When LaRhSe3 (Pnma) (temperature: 600, carriers: electrons, doping: 19) is calculated with r2SCAN meta-GGA, the ratio of the best axis's peak power factor with electrons at 600 K by AMSET to the worst axis's at that doping is 2.9, the peak figure of merit with electrons at 600 K for an assumed lattice is 1.01, the electrons' deformation potential is 1.0 eV and the electronic permittivity, as AMSET was given it is 16.7.